Simulation summary

r²SCAN predicts that K3NiO2 (space group P4/mmm) has a unit-cell volume (6 atoms) of 141.2 Å³.

PET-OMat-S (machine-learned potential) predicts that W6C5 (space group C2/m) has a volume of the conventional unit cell (Z = 2) of 243.0 Å³.

PBEsol gives Ni (space group Fm-3m) a unit cell volume of 41.65 Å³ and a number of atoms in the cell of 4.

revPBE+D3 predicts that CaSnSiO5 (space group C2/c) has a unit-cell volume (Z = 4) of 395.2 Å³.

HSE06+D3 predicts that Bi4As2Te3 (space group P-3m1) has a unit cell volume (9 atoms) of 275.8 Å³.

PBEsol predicts that Cs2P2S5O (space group Imm2) has a unit-cell volume of 590.2 Å³ and a number of formula units Z of 2.

HSE06 predicts that CaMg2PBi (space group P3m1) has a unit-cell volume (Z = 1) of 128.1 Å³ and a volume per atom of 25.61 Å³.

PBEsol predicts that SrPb2Te3 (space group P-3m1) has a conventional cell volume of 207.0 Å³, a number of atoms in the cell of 6 and a volume per atom of 34.50 Å³.

PET-OMAD-S (machine-learned potential) gives MgGa2S2Se2 (space group P1) a unit cell volume (7 atoms) of 163.3 Å³.

rev-vdW-DF2 gives WMo2STe3Se2 (space group Cm) a cell volume of 428.0 Å³, a number of atoms in the cell of 18 and a volume per atom of 23.78 Å³.

EAM (force field) gives Ta5Mo4Ni (space group P4/mmm) a cell volume V of 162.6 Å³, a number of atoms in the cell of 10 and a volume per atom of 16.26 Å³.

r2SCAN+U gives Er2Mo2O7 (space group P21) a conventional cell volume of 539.4 Å³ and a number of atoms in the cell of 44.

r2SCAN+D3(BJ) gives Al4SbAs3 (space group P-43m) a unit cell volume (8 atoms) of 193.0 Å³ and a volume per atom of 24.12 Å³.

LAK predicts that Bi2MnTe4 (space group R-3m) has a volume of the conventional unit cell (hexagonal axes, 21 atoms) of 742.4 Å³.

HSE06 gives Cs3RbKNaAs2 (space group P3m1) a cell volume of 335.1 Å³ and a number of formula units Z of 1.

PET-OMAD-S (machine-learned potential) gives ZrTiC2 (space group R-3m) a unit cell volume (hexagonal axes, 12 atoms) of 135.8 Å³.

MACE-MPA-0 (machine-learned potential) gives Ca3Hf3Al2C2 (space group P-4m2) a unit cell volume of 202.6 Å³, a number of atoms in the cell of 10 and a volume per atom of 20.26 Å³.

PET-OMat-S+D3(BJ) (machine-learned potential) predicts that B7NAs6 (space group R3) has a unit cell volume (hexagonal axes) of 514.2 Å³, a number of formula units Z of 3 and a volume per atom of 12.24 Å³.

SevenNet-l3i5 (machine-learned potential) gives HfZr2NbO8 (space group Pmm2) a unit cell volume (Z = 1) of 138.5 Å³.

rev-vdW-DF2 gives ZnH2 (space group Cmce) a unit cell volume (Z = 4) of 134.4 Å³.

r²SCAN gives Sc3GaAs4 (space group P3m1) a unit cell volume (Z = 1) of 199.9 Å³.

BEEF-vdW gives TaMo3Ni2 (space group Fmm2) a cell volume V (24 atoms) of 351.7 Å³.

r2SCAN+U gives Fe9F29 (space group P63/m) a cell volume V (76 atoms) of 1009 Å³ and a volume per atom of 13.28 Å³.

PBEsol gives Na3Sr3AsSb2 (space group P-62m) a volume of the unit cell of 266.4 Å³, a number of formula units Z of 1 and a volume per atom of 29.60 Å³.

r²SCAN gives Na4AgHg2Cd (space group P-4m2) a cell volume (Z = 1) of 181.9 Å³.

r2SCAN+D3(BJ) predicts that C12H7NO3 (space group P-1) has a unit-cell volume of 444.1 Å³ and a number of atoms in the cell of 46.

revTPSS predicts that ScTi2Al5 (space group I4/mmm) has a unit-cell volume (16 atoms) of 264.2 Å³ and a volume per atom of 16.51 Å³.

r²SCAN predicts that LiCuPtO2 (space group Cmcm) has a unit-cell volume of 203.6 Å³ and a number of atoms in the cell of 20.

r²SCAN predicts that LiRa2OsO6 (space group Fm-3m) has a unit cell volume (Z = 4) of 564.0 Å³.

HSE06+D3 gives CdSnAsP (space group I212121) a unit cell volume of 411.8 Å³, a number of atoms in the cell of 16 and a volume per atom of 25.74 Å³.

r²SCAN gives Lu2ZrSeS4 (space group Cm) a unit-cell volume of 398.6 Å³ and a number of atoms in the cell of 16.

r²SCAN gives HfNbV3Mo (space group R3m) a cell volume V (hexagonal axes, 18 atoms) of 288.5 Å³.